First-principles data

tetragonal MnSn₂ (manganese distannide) (space group I4/mcm, No. 140) by r²SCAN (remark: doubtful) → formation energy from the elements 0.03 eV atom⁻¹ [experimental value: formation enthalpy -27.4 kJ/mol, or -0.0947 eV/atom (tetragonal, 298 K)]
CaCu2O2 (space group I41/amd) by r2SCAN+rVV10 → formation energy from the elements -1.56 eV atom⁻¹
monoclinic Ga₄AlP₂Sb₃ (space group Cm, No. 8) by PET-MAD-S 1.6 (machine-learned potential) → formation energy from the elements -0.33 eV atom⁻¹
cubic ordered NbW₀.₅Mo₀.₅ (space group Fm-3m, No. 225) by HSE → formation energy from the elements -0.09 eV atom⁻¹
orthorhombic Sr₂CuIn (space group Amm2, No. 38) by r²SCAN → formation energy from the elements -0.24 eV atom⁻¹
monoclinic C₇H₉NO (space group P2₁/c, No. 14) by r2SCAN+rVV10 → formation energy from the elements -0.20 eV atom⁻¹
trigonal ScHf₃C₂S₂ (space group P3m1, No. 156) by r²SCAN → formation energy from the elements -1.56 eV atom⁻¹
HoHP4O12 (space group P21/c) by r²SCAN → formation energy from the elements -2.51 eV atom⁻¹
cubic GeTe (space group Fm-3m) by r2SCAN+rVV10 → formation energy from the elements -0.02 eV atom⁻¹ [experimental value: GeTe (R3m): formation enthalpy -7.8 kcal/mol, or -0.169 eV/atom (298 K)]
trigonal Hg₆S₅Se (space group P3m1, No. 156) by PET-MAD-S 1.6 (machine-learned potential) → formation energy from the elements -0.23 eV atom⁻¹
orthorhombic Mg₆Sn₂Si (space group Immm, No. 71) by r²SCAN → formation energy from the elements -0.23 eV atom⁻¹
HfAgSi (space group P-6m2) by RPA@r2SCAN → formation energy from the elements -0.16 eV atom⁻¹
tetragonal CaYRh₂ (space group P4/mmm, No. 123) by r²SCAN → formation energy from the elements -0.64 eV atom⁻¹
orthorhombic Fe₃P₆O₂₀ (space group C222₁, No. 20) by r2SCAN+U → formation energy from the elements -2.18 eV atom⁻¹
L21 Ni₂VGa by BLYP → formation energy from the elements -0.21 eV atom⁻¹
L10 TaIr by RPA@r2SCAN → formation energy from the elements -0.63 eV atom⁻¹